First-principles data

Compound & Symmetry & Method & Result \\
\hline
hexagonal TaB2 & - & MACE-MPA-0 (machine-learned potential) & unit cell volume 27.66 Å³; number of formula units Z 1 \\
PtGe2 & Pnnm & PBEsol & unit cell volume (6 atoms) 104.6 Å³ \\
Al7BN8 & P3m1 & MACE-MPA-0 (machine-learned potential) & unit cell volume (Z = 1) 160.0 Å³; volume per atom 10.00 Å³ \\
Pb5SnSe6 & P-3m1 & GFN1-xTB (tight binding) & unit cell volume (12 atoms) 303.7 Å³; volume per atom 25.31 Å³ \\